MoRh2Pt [Ama2]
functional: r²SCAN
formation energy relative to the convex hull: 26 meV per atom
cohesive energy of the solid: 5.81 eV/atom
D(E_F): 0.86 per eV per atom
unrenormalised electronic heat capacity coefficient: 8.12 mJ/(mol K²)
ρ: 14.32 g/cc
DFT+SOC formation energy: -0.262 eV/atom